DFT results

Mg6Bi2AsN (Fm-3m), holes / HSE06 + spin-orbit coupling / thermopower S with 1e+18 carriers/cm³ at 300 K 384 μV K⁻¹ / thermopower S with 1e+19 carriers/cm³ at 300 K 197 μV K⁻¹ / thermopower S with 1e+20 carriers/cm³ at 300 K 68 μV K⁻¹ / thermopower S with 1e+21 carriers/cm³ at 300 K 52 μV K⁻¹
WPd5Cu4 (P4/mmm) / r2SCAN / average interband contribution to Im(ε) in the 800–2500 nm range 48
Na4Tl3InO8 (R-3m) / r2SCAN / distance to the convex hull 4 meV atom⁻¹ / energy of cohesion 3.60 eV/atom / density ρ 7.47 g/cm^3 / ΔE_f with SOC -1.357 eV/atom
CaMg2Al2N4 (Cm) / r2SCAN / distance to the convex hull 8 meV atom⁻¹ / energy of cohesion 4.81 eV/atom / density ρ 3.07 g/cm^3
Na4CuPoO6 (C2/c) / HSE06 / maximum absolute local magnetic moment on Cu (atomic-sphere integration) 0.72 μB
Sn2GeZnO4 (Pm) / HSE06 / theoretical bandgap 0.85 eV
Mg5Pd4Ni (P4/mmm) / r²SCAN+rVV10 / density of states within about 0.4 eV of the Fermi energy 0.334 states/eV per atom
Ca2NiPdZn (Imm2) / r2SCAN / interband ε_2 at 3 eV 8.2 / interband ε_2 at 5 eV 3.6
La5Ga3 (I4/mcm) / r2SCAN / ρλ product along the least favorable axis 69.6 ×10⁻¹⁶ Ω m² / spin polarisation of the current -3 %
BaPt2Cu3 (P6/mmm) / r2SCAN / DOS at E_F with SOC 0.28 per eV per atom
Rh2TaGa (I4/mmm) / r2SCAN / 450 nm reflectance 54 % / 550 nm reflectance 52 % / 633 nm reflectance 50 % / 650 nm reflectance 50 %
CaZn2(PO4)2 (P-1) / r2SCAN / stiffness coefficient c44 32.1 GPa / stiffness coefficient c55 38.5 GPa / stiffness coefficient c66 35.6 GPa / stiffness coefficient c14 -15.2 GPa / stiffness coefficient c15 -2.3 GPa / stiffness coefficient c16 -2.8 GPa
Y2IrO6 (P42/mnm) / r2SCAN / antiferromagnetic transition temperature 58 K / mean-field transition temperature T_MF 137 K / Weiss temperature θ_W -219 K / bandwidth of spin-wave excitations 31 meV / maximum spin-wave velocity 16 km/s
AuZnIn2 (Amm2) / r2SCAN / B_0 68 GPa
Rb2TbScTe4 (P2/m) / r²SCAN+rVV10 / volume per atom 35.3 A^3/atom
Pt5Pd (Cmmm), +1.5% shear strain between [001] and [100] / EAM (force field) / lowest Γ-point phonon frequency excluding acoustic modes (imaginary reported as negative) 86.43 cm^-1